Calculated properties

SCAN+rVV10 predicts that Cu2ZnIn2Se2S3 in No. 8 (remark: doubtful: it includes the strain energy of another functional's geometry) has an alloy formation enthalpy from the Cm parent compounds Cu2ZnIn2S5 and Cu2ZnIn2Se5 of 3.139 meV/atom.